Task: estimate the r²SCAN result for ZnCu$_3$Sr$_4$ in Pmm2.
Answer: average atomic basin volume of strontium from Bader analysis 24.3 Å3, average atomic basin volume of copper from Bader analysis 33.5 Å3 and average atomic basin volume of zinc from Bader analysis 35.1 Å3